Compound  Space group  Functional  Result
tetragonal Ga3 Mg1 Sn4 Sr2  P-4m2  r²SCAN  bare plasma frequency ωpl 5.14 eV; root mean square (RMS) electron velocity on the Fermi surface 10.0 ×10⁵ m/s; ρλ 20.6 ×10⁻¹⁶ Ω m²; smallest intraband plasma frequency 1.71 eV; maximum plasma energy ħω_p 6.18 eV; resistivity–mean free path product along the best axis 14.8 ×10⁻¹⁶ Ω m²
tetragonal Mn1 Pd5 Sn1  P4/mmm  r²SCAN  bare plasma frequency ωpl 5.33 eV; root mean square (RMS) electron velocity on the Fermi surface 6.60 ×10⁵ m/s; ρλ 12.8 ×10⁻¹⁶ Ω m²; smallest intraband plasma frequency 5.12 eV; maximum plasma energy ħω_p 5.73 eV; resistivity–mean free path product along the best axis 11.9 ×10⁻¹⁶ Ω m²
VFe2Pt6  Fmmm  r²SCAN  bare plasma frequency ωpl 5.46 eV; root mean square (RMS) electron velocity on the Fermi surface 5.46 ×10⁵ m/s; ρλ 10.5 ×10⁻¹⁶ Ω m²; smallest intraband plasma frequency 3.83 eV; maximum plasma energy ħω_p 6.18 eV; resistivity–mean free path product along the best axis 7.97 ×10⁻¹⁶ Ω m²
Y3Co2Pd  P4/mmm  r²SCAN  bare plasma frequency ωpl 4.44 eV; root mean square (RMS) electron velocity on the Fermi surface 6.26 ×10⁵ m/s; ρλ 16.5 ×10⁻¹⁶ Ω m²; smallest intraband plasma frequency 4.20 eV; maximum plasma energy ħω_p 4.55 eV; resistivity–mean free path product along the best axis 15.0 ×10⁻¹⁶ Ω m²
Pd2IrSe6  C2/m  r2SCAN+rVV10  bare plasma frequency ωpl 3.51 eV; root mean square (RMS) electron velocity on the Fermi surface 6.27 ×10⁵ m/s; ρλ 26.5 ×10⁻¹⁶ Ω m²; smallest intraband plasma frequency 2.77 eV; maximum plasma energy ħω_p 3.88 eV; resistivity–mean free path product along the best axis 21.5 ×10⁻¹⁶ Ω m²
monoclinic La4 Rh1 S1 Se2  P2/m  r2SCAN+rVV10  bare plasma frequency ωpl 2.50 eV; root mean square (RMS) electron velocity on the Fermi surface 3.09 ×10⁵ m/s; ρλ 26.0 ×10⁻¹⁶ Ω m²; smallest intraband plasma frequency 1.91 eV; maximum plasma energy ħω_p 3.15 eV; resistivity–mean free path product along the best axis 17.0 ×10⁻¹⁶ Ω m²
monoclinic Cr1 Se4 Ti1  P2/m  r2SCAN+rVV10  bare plasma frequency ωpl 2.86 eV; root mean square (RMS) electron velocity on the Fermi surface 4.25 ×10⁵ m/s; ρλ 28.0 ×10⁻¹⁶ Ω m²; smallest intraband plasma frequency 2.23 eV; maximum plasma energy ħω_p 3.50 eV; resistivity–mean free path product along the best axis 19.1 ×10⁻¹⁶ Ω m²
tetragonal In5 Pd1 Y1  P4/mmm  r²SCAN  bare plasma frequency ωpl 5.62 eV; root mean square (RMS) electron velocity on the Fermi surface 8.74 ×10⁵ m/s; ρλ 14.2 ×10⁻¹⁶ Ω m²; smallest intraband plasma frequency 4.17 eV; maximum plasma energy ħω_p 6.22 eV; resistivity–mean free path product along the best axis 11.8 ×10⁻¹⁶ Ω m²
rhombohedral Al2 Ga1 Mg1 Pd4  R-3m  r²SCAN  bare plasma frequency ωpl 6.92 eV; root mean square (RMS) electron velocity on the Fermi surface 9.31 ×10⁵ m/s; ρλ 10.1 ×10⁻¹⁶ Ω m²; smallest intraband plasma frequency 5.92 eV; maximum plasma energy ħω_p 7.37 eV; resistivity–mean free path product along the best axis 9.06 ×10⁻¹⁶ Ω m²
monoclinic In1 Pa2 Se6  C2/m  r2SCAN+rVV10  bare plasma frequency ωpl 0.88 eV; root mean square (RMS) electron velocity on the Fermi surface 1.64 ×10⁵ m/s; ρλ 106 ×10⁻¹⁶ Ω m²; smallest intraband plasma frequency 0.07 eV; maximum plasma energy ħω_p 1.46 eV; resistivity–mean free path product along the best axis 38.1 ×10⁻¹⁶ Ω m²
tetragonal Nb2 Ta1 W1  P4/mmm  r²SCAN  bare plasma frequency ωpl 8.08 eV; root mean square (RMS) electron velocity on the Fermi surface 6.38 ×10⁵ m/s; ρλ 5.21 ×10⁻¹⁶ Ω m²; smallest intraband plasma frequency 7.97 eV; maximum plasma energy ħω_p 8.14 eV; resistivity–mean free path product along the best axis 5.04 ×10⁻¹⁶ Ω m²
tetragonal Ag1 Al3 Ni2  P4/mmm  r²SCAN  bare plasma frequency ωpl 6.66 eV; root mean square (RMS) electron velocity on the Fermi surface 8.56 ×10⁵ m/s; ρλ 9.74 ×10⁻¹⁶ Ω m²; smallest intraband plasma frequency 6.61 eV; maximum plasma energy ħω_p 6.69 eV; resistivity–mean free path product along the best axis 9.52 ×10⁻¹⁶ Ω m²
tetragonal Ag6 Ge1 Mg1  P4/mmm  r²SCAN  bare plasma frequency ωpl 6.80 eV; root mean square (RMS) electron velocity on the Fermi surface 9.89 ×10⁵ m/s; ρλ 11.0 ×10⁻¹⁶ Ω m²; smallest intraband plasma frequency 6.59 eV; maximum plasma energy ħω_p 7.20 eV; resistivity–mean free path product along the best axis 10.1 ×10⁻¹⁶ Ω m²
trigonal Al1 Cr2  P-3m1  r²SCAN  bare plasma frequency ωpl 0.63 eV; root mean square (RMS) electron velocity on the Fermi surface 2.16 ×10⁵ m/s; ρλ 306 ×10⁻¹⁶ Ω m²; smallest intraband plasma frequency 0.62 eV; maximum plasma energy ħω_p 0.63 eV; resistivity–mean free path product along the best axis 287 ×10⁻¹⁶ Ω m²
rhombohedral Al7 Ca3 Zn2  R-3m  r²SCAN  bare plasma frequency ωpl 4.82 eV; root mean square (RMS) electron velocity on the Fermi surface 7.10 ×10⁵ m/s; ρλ 16.1 ×10⁻¹⁶ Ω m²; smallest intraband plasma frequency 4.11 eV; maximum plasma energy ħω_p 5.13 eV; resistivity–mean free path product along the best axis 14.1 ×10⁻¹⁶ Ω m²
Mo2Co3Ir3  Amm2  r²SCAN  bare plasma frequency ωpl 2.57 eV; root mean square (RMS) electron velocity on the Fermi surface 2.34 ×10⁵ m/s; ρλ 19.6 ×10⁻¹⁶ Ω m²; smallest intraband plasma frequency 2.28 eV; maximum plasma energy ħω_p 2.81 eV; resistivity–mean free path product along the best axis 15.9 ×10⁻¹⁶ Ω m²
monoclinic Al2 Au12 Ca5  C2/m  r²SCAN  bare plasma frequency ωpl 3.24 eV; root mean square (RMS) electron velocity on the Fermi surface 4.90 ×10⁵ m/s; ρλ 24.6 ×10⁻¹⁶ Ω m²; smallest intraband plasma frequency 2.25 eV; maximum plasma energy ħω_p 4.16 eV; resistivity–mean free path product along the best axis 16.0 ×10⁻¹⁶ Ω m²
YScCu10  Pmmm  r²SCAN  bare plasma frequency ωpl 5.51 eV; root mean square (RMS) electron velocity on the Fermi surface 5.91 ×10⁵ m/s; ρλ 10.4 ×10⁻¹⁶ Ω m²; smallest intraband plasma frequency 4.26 eV; maximum plasma energy ħω_p 7.34 eV; resistivity–mean free path product along the best axis 6.38 ×10⁻¹⁶ Ω m²
Zr5GeSb3  P63/mcm  r²SCAN  bare plasma frequency ωpl 2.74 eV; root mean square (RMS) electron velocity on the Fermi surface 3.58 ×10⁵ m/s; ρλ 25.8 ×10⁻¹⁶ Ω m²; smallest intraband plasma frequency 2.44 eV; maximum plasma energy ħω_p 3.27 eV; resistivity–mean free path product along the best axis 18.5 ×10⁻¹⁶ Ω m²
tetragonal Al4 Pt1 Sc5  P4/mmm  r²SCAN  bare plasma frequency ωpl 3.21 eV; root mean square (RMS) electron velocity on the Fermi surface 4.38 ×10⁵ m/s; ρλ 22.2 ×10⁻¹⁶ Ω m²; smallest intraband plasma frequency 2.41 eV; maximum plasma energy ħω_p 3.54 eV; resistivity–mean free path product along the best axis 18.4 ×10⁻¹⁶ Ω m²
orthorhombic Au1 Cu5 Y6  Cmmm  r²SCAN  bare plasma frequency ωpl 4.54 eV; root mean square (RMS) electron velocity on the Fermi surface 5.63 ×10⁵ m/s; ρλ 14.0 ×10⁻¹⁶ Ω m²; smallest intraband plasma frequency 4.30 eV; maximum plasma energy ħω_p 4.68 eV; resistivity–mean free path product along the best axis 13.1 ×10⁻¹⁶ Ω m²
tetragonal Cu2 S4 Ta1  P-42m  r2SCAN+rVV10  bare plasma frequency ωpl 1.54 eV; root mean square (RMS) electron velocity on the Fermi surface 2.19 ×10⁵ m/s; ρλ 48.6 ×10⁻¹⁶ Ω m²; smallest intraband plasma frequency 1.43 eV; maximum plasma energy ħω_p 1.59 eV; resistivity–mean free path product along the best axis 47.7 ×10⁻¹⁶ Ω m²
Ba2Ca2Mg15  R-3m  r²SCAN  bare plasma frequency ωpl 3.62 eV; root mean square (RMS) electron velocity on the Fermi surface 5.21 ×10⁵ m/s; ρλ 21.2 ×10⁻¹⁶ Ω m²; smallest intraband plasma frequency 3.49 eV; maximum plasma energy ħω_p 3.86 eV; resistivity–mean free path product along the best axis 18.7 ×10⁻¹⁶ Ω m²
orthorhombic Bi8 Ca3 Pd4  Pbam  r2SCAN+rVV10  bare plasma frequency ωpl 3.30 eV; root mean square (RMS) electron velocity on the Fermi surface 5.45 ×10⁵ m/s; ρλ 26.4 ×10⁻¹⁶ Ω m²; smallest intraband plasma frequency 2.46 eV; maximum plasma energy ħω_p 4.24 eV; resistivity–mean free path product along the best axis 17.6 ×10⁻¹⁶ Ω m²
Co2Ni2Pt7  P-1  r²SCAN  bare plasma frequency ωpl 4.12 eV; root mean square (RMS) electron velocity on the Fermi surface 3.40 ×10⁵ m/s; ρλ 12.1 ×10⁻¹⁶ Ω m²; smallest intraband plasma frequency 3.73 eV; maximum plasma energy ħω_p 4.54 eV; resistivity–mean free path product along the best axis 10.9 ×10⁻¹⁶ Ω m²
orthorhombic Ca1 Ge2 Ir1  Cmcm  r²SCAN  bare plasma frequency ωpl 4.84 eV; root mean square (RMS) electron velocity on the Fermi surface 6.52 ×10⁵ m/s; ρλ 14.5 ×10⁻¹⁶ Ω m²; smallest intraband plasma frequency 3.41 eV; maximum plasma energy ħω_p 5.91 eV; resistivity–mean free path product along the best axis 9.74 ×10⁻¹⁶ Ω m²
hexagonal As1 Pd1  P63/mmc  r²SCAN  bare plasma frequency ωpl 6.80 eV; root mean square (RMS) electron velocity on the Fermi surface 8.50 ×10⁵ m/s; ρλ 9.55 ×10⁻¹⁶ Ω m²; smallest intraband plasma frequency 6.40 eV; maximum plasma energy ħω_p 7.53 eV; resistivity–mean free path product along the best axis 8.13 ×10⁻¹⁶ Ω m²
cubic Ag1 Lu2 Os1  Fm-3m  r²SCAN  bare plasma frequency ωpl 5.32 eV; root mean square (RMS) electron velocity on the Fermi surface 6.41 ×10⁵ m/s; ρλ 11.4 ×10⁻¹⁶ Ω m²
tetragonal Ge2 Mn2 Yb1  I4/mmm  r²SCAN  bare plasma frequency ωpl 1.69 eV; root mean square (RMS) electron velocity on the Fermi surface 2.10 ×10⁵ m/s; ρλ 37.8 ×10⁻¹⁶ Ω m²; smallest intraband plasma frequency 1.59 eV; maximum plasma energy ħω_p 1.74 eV; resistivity–mean free path product along the best axis 35.8 ×10⁻¹⁶ Ω m²
tetragonal Ba8 Sb5 Te1  I-4  r2SCAN+rVV10  bare plasma frequency ωpl 1.26 eV; root mean square (RMS) electron velocity on the Fermi surface 1.82 ×10⁵ m/s; ρλ 63.8 ×10⁻¹⁶ Ω m²; smallest intraband plasma frequency 1.24 eV; maximum plasma energy ħω_p 1.31 eV; resistivity–mean free path product along the best axis 58.8 ×10⁻¹⁶ Ω m²
LaAlSi2  Pnma  r²SCAN  bare plasma frequency ωpl 3.06 eV; root mean square (RMS) electron velocity on the Fermi surface 4.10 ×10⁵ m/s; ρλ 23.2 ×10⁻¹⁶ Ω m²; smallest intraband plasma frequency 2.31 eV; maximum plasma energy ħω_p 3.94 eV; resistivity–mean free path product along the best axis 14.3 ×10⁻¹⁶ Ω m²
tetragonal Ca2 Ge3 Pd4 Sb1  P-4m2  r²SCAN  bare plasma frequency ωpl 4.77 eV; root mean square (RMS) electron velocity on the Fermi surface 6.46 ×10⁵ m/s; ρλ 14.6 ×10⁻¹⁶ Ω m²; smallest intraband plasma frequency 2.59 eV; maximum plasma energy ħω_p 5.54 eV; resistivity–mean free path product along the best axis 10.8 ×10⁻¹⁶ Ω m²